Y2FeAu (P4/mmm), ε_biax = +1.5% in the (001) plane
functional: GGA-PBEsol
remark: doubtful
MAE per atom (> 0 for easy axis): -0.215 meV atom⁻¹
magnetocrystalline anisotropy energy per unit volume (positive values favor an easy axis): -1.675 MJ/m³
strain energy per atom: 2.278 meV atom⁻¹